According to r2SCAN+rVV10 with HSE06 band edges, strontium on the zinc site in ZnSr₂P₂ (No. 72) (in the growth that favours it most) has a formation energy at the VBM for charge state 0 of 1.58 eV. According to r2SCAN with HSE06 band edges, lithium at the zinc position in ZnLaPO (No. 129) (in the growth that favours it most) has a formation energy at the VBM for charge state 0 of 0.39 eV and a formation energy at the VBM for charge state -1 of 0.41 eV. At the r2SCAN with HSE06 band edges level, F on O's site in GeAs2O4 (P21/c) (site 4e at 0.17 0.7 0.52, in the growth that favours it most) (remark: further charges may be stable) shows a formation energy at the VBM for charge state +1 of -0.65 eV, a formation energy at the VBM for charge state 0 of 1.17 eV and a formation energy at the VBM for charge state -1 of 3.62 eV. At the r2SCAN+rVV10 with HSE06 band edges level, Al vacancy in Cs3Al2Sb3 (P21/m) (in the growth that favours it most) (remark: further charges may be stable) shows a formation energy at the VBM for charge state +1 of 0.87 eV, a formation energy at the VBM for charge state 0 of 1.68 eV, a formation energy at the VBM for charge state -1 of 1.92 eV and a formation energy at the VBM for charge state -3 of 4.30 eV. At the r2SCAN with HSE06 band edges level, Bi on Al's site in Bi3Al5O12 (Ia-3d) (site 16a at 0 0 0, in the growth that favours it most) (remark: further charges may be stable) shows a formation energy at the VBM for charge state 0 of 1.71 eV. At the r2SCAN with HSE06 band edges level, sodium at the lithium position in H₃O₅LiS (No. 33) (in the growth that favours it most) shows a formation energy at the VBM for charge state 0 of 0.41 eV. According to r2SCAN+rVV10 with HSE06 band edges, phosphorus at the selenium position in In₂BiSe₄ (No. 126) (in the growth that favours it most) (remark: further charges may be stable) has a formation energy at the VBM for charge state +1 of 0.75 eV and a formation energy at the VBM for charge state -1 of 1.90 eV. At the r2SCAN with HSE06 band edges level, vanadium at the zinc position in ZnYPO (No. 166) (in the growth that favours it most) shows a formation energy at the VBM for charge state +2 of 0.42 eV, a formation energy at the VBM for charge state +1 of 0.43 eV, a formation energy at the VBM for charge state 0 of 1.23 eV, a formation energy at the VBM for charge state -1 of 2.69 eV and a formation energy at the VBM for charge state -2 of 4.50 eV. At the r2SCAN with HSE06 band edges level, I on Se's site in ScSe2 (C2/m) (site 4i at 0.19 0 0.72, in the growth that favours it most) shows a formation energy at the VBM for charge state +1 of 1.45 eV and a formation energy at the VBM for charge state 0 of 2.33 eV. According to r2SCAN with HSE06 band edges, F vacancy in BaZn(CO3)F2 (P63/m) (in the growth that favours it most) (remark: further charges may be stable) has a formation energy at the VBM for charge state +1 of -2.84 eV, a formation energy at the VBM for charge state 0 of 2.29 eV and a formation energy at the VBM for charge state -1 of 7.36 eV. According to r2SCAN with HSE06 band edges, a native oxygen interstitial in SnGeO₄ (No. 109) (in the growth that favours it most) (remark: further charges may be stable) has a formation energy at the VBM for charge state 0 of 3.65 eV, a formation energy at the VBM for charge state -1 of 7.09 eV and a formation energy at the VBM for charge state -2 of 10.43 eV. According to r2SCAN with HSE06 band edges, lithium at the magnesium position in Bi₆MgO₁₆S₂ (No. 5) (in the growth that favours it most) has a formation energy at the VBM for charge state +1 of 0.47 eV, a formation energy at the VBM for charge state 0 of 1.07 eV and a formation energy at the VBM for charge state -1 of 2.02 eV. According to r2SCAN with HSE06 band edges, titanium on the strontium site in cubic perovskite strontium titanate (in the growth that favours it most) (remark: further charges may be stable; The perfect crystal gains by a distortion that a defect or a carrier set off in another calculation, so it is probably unstable at 0 K, and these numbers are for the undistorted form) has a formation energy at the VBM for charge state +2 of -4.46 eV and a formation energy at the VBM for charge state +1 of -1.82 eV. According to r2SCAN with HSE06 band edges, carbon at the oxygen position in WLu₂O₆ (No. 19) (site 4a at 0.18 0.64 0.82, in the growth that favours it most) (remark: further charges may be stable) has a formation energy at the VBM for charge state +4 of -6.64 eV, a formation energy at the VBM for charge state +3 of -3.85 eV, a formation energy at the VBM for charge state +2 of -1.27 eV, a formation energy at the VBM for charge state +1 of 1.35 eV, a formation energy at the VBM for charge state 0 of 4.63 eV and a formation energy at the VBM for charge state -1 of 7.93 eV. According to r2SCAN+rVV10 with HSE06 band edges, a selenium vacancy in CuYCaTeSe₂ (No. 63) (in the growth that favours it most) (remark: further charges may be stable) has a formation energy at the VBM for charge state +2 of 1.87 eV, a formation energy at the VBM for charge state +1 of 2.30 eV and a formation energy at the VBM for charge state 0 of 2.85 eV. At the r2SCAN with HSE06 band edges level, antimony at the germanium position in Cd₂GeSiP₄ (No. 82) (in the growth that favours it most) shows a formation energy at the VBM for charge state +1 of 0.19 eV, a formation energy at the VBM for charge state 0 of 1.71 eV and a formation energy at the VBM for charge state -1 of 3.40 eV. At the r2SCAN with HSE06 band edges level, Si on Zn's site in Zn2Si2AsP3 (C2) (in the growth that favours it most) shows a formation energy at the VBM for charge state +2 of -0.68 eV, a formation energy at the VBM for charge state +1 of 0.57 eV, a formation energy at the VBM for charge state 0 of 2.25 eV, a formation energy at the VBM for charge state -1 of 4.49 eV and a formation energy at the VBM for charge state -2 of 6.96 eV. According to r2SCAN with HSE06 band edges, arsenic at the phosphorus position in Ag₂P₃ (No. 12) (site 4i at 0.32 0 0.03, in the growth that favours it most) has a formation energy at the VBM for charge state 0 of 0.10 eV. At the r2SCAN with HSE06 band edges level, S on F's site in Mg5(BO3)3F (Pnma) (in the growth that favours it most) (remark: further charges may be stable) shows a formation energy at the VBM for charge state +3 of -1.22 eV, a formation energy at the VBM for charge state +1 of 1.58 eV, a formation energy at the VBM for charge state 0 of 3.86 eV and a formation energy at the VBM for charge state -1 of 6.76 eV. At the r2SCAN with HSE06 band edges level, a native vanadium interstitial in brannerite-type magnesium metavanadate (in the growth that favours it most) shows a formation energy at the VBM for charge state +5 of -8.03 eV, a formation energy at the VBM for charge state +2 of -2.62 eV and a formation energy at the VBM for charge state 0 of 3.50 eV. According to r2SCAN with HSE06 band edges, chromium at the silicon position in zinc-blende GeSi (in the growth that favours it most) (remark: further charges may be stable) has a formation energy at the VBM for charge state 0 of 2.72 eV, a formation energy at the VBM for charge state -1 of 3.41 eV and a formation energy at the VBM for charge state -2 of 4.72 eV. According to r2SCAN+rVV10 with HSE06 band edges, Co on Sc's site in CuScSb2S5 (Cmc21) (in the growth that favours it most) has a formation energy at the VBM for charge state +1 of 0.83 eV, a formation energy at the VBM for charge state 0 of 1.11 eV, a formation energy at the VBM for charge state -1 of 1.77 eV and a formation energy at the VBM for charge state -2 of 3.30 eV. According to r2SCAN with HSE06 band edges, Sn vacancy in BiSnSbO6 (P-31c) (in the growth that favours it most) (remark: further charges may be stable) has a formation energy at the VBM for charge state +1 of 6.15 eV, a formation energy at the VBM for charge state 0 of 6.77 eV, a formation energy at the VBM for charge state -1 of 7.35 eV, a formation energy at the VBM for charge state -2 of 8.24 eV, a formation energy at the VBM for charge state -3 of 9.19 eV and a formation energy at the VBM for charge state -4 of 10.18 eV. At the r2SCAN with HSE06 band edges level, fluorine at the oxygen position in W₂BaTeO₉ (No. 4) (site 2a at 0.01 0.14 0.7, in the growth that favours it most) shows a formation energy at the VBM for charge state +1 of -2.06 eV, a formation energy at the VBM for charge state 0 of 1.50 eV and a formation energy at the VBM for charge state -1 of 5.56 eV.